Calculated properties

Calculations on Zn₂GaSbN₄ (space group Pc) with r2SCAN meta-GGA yield a volume of the conventional unit cell (Z = 2) of 199.2 Å³ and a volume per atom of 12.45 Å³. Calculations on intermetallic Rb₄Au₇Sn₂ (space group R3̄m) with PET-OMAD-S (machine-learned potential) yield a unit-cell volume (hexagonal axes, Z = 3) of 1157 Å³. Calculations on ZrNb₂CN₂ (space group Imm2) with SOGGA yield a conventional cell volume of 132.8 Å³ and a number of atoms in the cell of 12. With r2SCAN+SOC, we obtain for calcium tin selenide (Ca₃SnSe₄) (space group P4/mmm) a cell volume of 212.4 Å³ and a number of atoms in the cell of 8. With optB86b-vdW, we obtain for copper telluride (Cu₃Te) (space group Pm3̄m) a unit cell volume of 60.54 Å³ and a number of atoms in the cell of 4. With r2SCAN meta-GGA, we obtain for cesium niobium nitride (CsNbN₂) (space group Fd3̄m) a conventional cell volume of 704.3 Å³ and a number of atoms in the cell of 32. With DFT-LDA, we obtain for calcium iridium oxide (Ca₂IrO₄) (space group I4/mmm) a conventional cell volume (14 atoms) of 171.5 Å³ and a volume per atom of 12.25 Å³. Calculations on intermetallic Sc₆AuZn₅ (space group Cmmm) with r2SCAN meta-GGA yield a conventional cell volume of 446.4 Å³, a number of atoms in the cell of 24 and a volume per atom of 18.60 Å³. Calculations on Ag₂SiSe₃ (space group Cmc2₁) with r2SCAN meta-GGA yield a volume of the unit cell of 593.7 Å³ and a number of formula units Z of 4. Calculations on tantalum vanadium molybdenum carbide (TaVMoC₂) (space group R3m) with AM05 yield a unit cell volume (hexagonal axes, 15 atoms) of 168.0 Å³ and a volume per atom of 11.20 Å³. With HSE06 hybrid DFT, we obtain for YGeS (space group P4/nmm) a unit cell volume (6 atoms) of 124.8 Å³ and a volume per atom of 20.81 Å³. With r2SCAN meta-GGA, we obtain for intermetallic Pd₈Ag (space group I4/mmm) a unit cell volume of 273.9 Å³, a number of formula units Z of 2 and a volume per atom of 15.22 Å³. With r2SCAN meta-GGA, we obtain for intermetallic LiPd₆Pb (space group P6₃/mmc) a cell volume of 252.6 Å³ and a number of formula units Z of 2. Calculations on PtSi₂As₄ (space group P2₁/c) with r2SCAN+rVV10 yield a unit cell volume (14 atoms) of 277.3 Å³ and a volume per atom of 19.81 Å³. Calculations on hafnium tungsten oxide (Hf₂WO₇) (space group C2) with DFT (PBE) yield a unit cell volume (Z = 4) of 508.0 Å³. Calculations on cesium gallium aluminum telluride (Cs₂GaAlTe₄) (space group I4̄2m) with r2SCAN+rVV10 yield a cell volume V of 584.0 Å³ and a number of formula units Z of 2. Calculations on magnesium zinc mercury selenide (MgZnHg₄Se₆) (space group Cm) with N12 yield a unit cell volume (24 atoms) of 661.8 Å³ and a volume per atom of 27.58 Å³. With rVV10, we obtain for ferberite (ferrous tungstate) (space group P2/c) a unit cell volume of 135.5 Å³ and a number of atoms in the cell of 12. Calculations on silver zinc phosphate (AgZnPO₄) (space group I4̄) with DFT (PBEsol) yield a cell volume V (Z = 2) of 196.2 Å³ and a volume per atom of 14.02 Å³. Calculations on Sr₃GeO (space group Imma) with r2SCAN meta-GGA yield a conventional cell volume of 514.5 Å³ and a number of atoms in the cell of 20. Calculations on SnGe₂SiO₈ (space group P1̄) with DFT (PBEsol) yield a conventional cell volume (12 atoms) of 116.0 Å³ and a volume per atom of 9.664 Å³. Calculations on In₂GaP₂As (space group Imm2) with PET-OMat-S (machine-learned potential) yield a cell volume V of 306.3 Å³ and a number of formula units Z of 2. With r2SCAN meta-GGA, we obtain for europium iridium boride (EuIr₃B) (space group Fd3̄m) a unit cell volume (80 atoms) of 1395 Å³. With r2SCAN meta-GGA, we obtain for gadolinium copper oxide (GdCuO₂) (space group R3̄m) a cell volume (hexagonal axes, Z = 3) of 192.0 Å³. With r2SCAN+rVV10, we obtain for α-elemental tin a unit cell volume (8 atoms) of 279.0 Å³. With r2SCAN meta-GGA, we obtain for nickel vanadium oxide (NiV₉O₁₅) (space group P1̄) a unit cell volume (50 atoms) of 494.5 Å³ and a volume per atom of 9.890 Å³. Calculations on BiSb₃Se₃Te₃ (space group R3m) with PBE+D3(BJ) yield a volume of the conventional unit cell (hexagonal axes, Z = 3) of 877.7 Å³. Calculations on Ag₂HgSnSeS₃ (space group Cm) with r2SCAN meta-GGA yield a cell volume V (16 atoms) of 407.5 Å³. With r2SCAN+U, we obtain for NiCr2GeO6 (space group R3) a unit-cell volume (hexagonal axes, Z = 3) of 288.6 Å³ and a volume per atom of 9.620 Å³. Calculations on lithium hexachlorohafnate (Li₂HfCl₆) (space group R3̄) with HSE06+D3 yield a cell volume (hexagonal axes, Z = 3) of 582.1 Å³. Calculations on Ti6RuRh5 (space group Immm) with r2SCAN meta-GGA yield a unit-cell volume (24 atoms) of 353.3 Å³. With r2SCAN meta-GGA, we obtain for intermetallic Ba₂YPd₄Sn₃ (space group P4̄m2) a unit-cell volume of 251.6 Å³, a number of atoms in the cell of 10 and a volume per atom of 25.16 Å³.